1. Li2ZrF6(10-10) covered by Si2CN4(100): r2SCAN+rVV10 with HSE06 band edges valence band discontinuity ΔEv (positive if higher in Si2CN4) 4.27 eV, conduction band discontinuity ΔEc (positive if higher in Si2CN4) 1.05 eV
2. cubic CdSe(110) covered by AgInSe2(110): r2SCAN+rVV10 with dielectric-dependent hybrid r2SCAN band edges (remark: not checked against measurements) valence band discontinuity ΔEv (positive if higher in AgInSe2) 0.49 eV, conduction band discontinuity ΔEc (positive if higher in AgInSe2) -0.22 eV
3. KMnCl3 (P4/mbm), (100) surface, 10.3 Å film: HSE06 (remark: not the ground state) surface energy per unit area 0.17 J/m2
4. La2Pd9Al16 (Immm, No. 71): r2SCAN nearest-neighbour bond length d(Pd–Al) 2.49 Å, nearest-neighbour bond length d(La–Pd) 3.31 Å
5. Hf6HgBiPb (P-6, No. 174): HSE06 DOS within ~0.4 eV of EF 0.465 states/eV per atom
6. GdAgGe (P-62m, No. 189): r2SCAN mean Bader charge on gadolinium atoms 1.54 e, mean Bader charge on silver atoms -0.42 e, mean Bader charge on germanium atoms -1.11 e
7. tetragonal scheelite BiVO4 (I4_1/a, No. 88): r2SCAN slope of ω(P) for the highest-energy phonon 3.1 cm-1/GPa, mode Grüneisen parameter γ(ω_max) 0.53, minimum mode Grüneisen parameter γ_min (ω ≥ 50 cm-1) -0.6, K 139 GPa; vs experiment: BiVO4 (C2/c): bulk modulus = 150 GPa
8. C14H15Cl2N3Zn (P-1, No. 2): r2SCAN+rVV10 shifted to the HSE06 gap refractive index at 589 nm nearly normal to the ac plane 1.62, refractive index for 589 nm light polarised at an angle of 8° to the a-axis 1.87, n (λ = 589 nm, E nearly ⊥ ab) 5.35